{"compound": "CsK2O8P2Sc", "space_group": "#164", "system": "temp. 300 K", "method": "DFT (r2SCAN)", "median velocity of the phonons responsible for heat conduction [km s⁻¹]": 2.5}
{"compound": "RbYS4", "space_group": "P4/nbm", "system": "at 600 K", "method": "DFT (r2SCAN)", "median group speed of heat-carrying modes in the direction of poorest heat conduction [km s⁻¹]": 1.9, "median phonon scattering time for heat-carrying modes in the direction of poorest heat conduction [ps]": 5.6}